First-principles data

Sn2SbCl (R-3m, #166) | WC | unit cell volume (hexagonal axes, Z = 3) 347.5 Å³ | volume per atom 28.96 Å³